| Compound | Space group | System | Functional | (-1/0) charge transition level above the VBM [eV] | (-1/0) charge transition level below the CBM [eV] |
|---|---|---|---|---|---|
| CaGeO5Zr | P-1 | aluminum on the germanium site | r²SCAN with HSE06 band edges | 1.33 | 4.34 |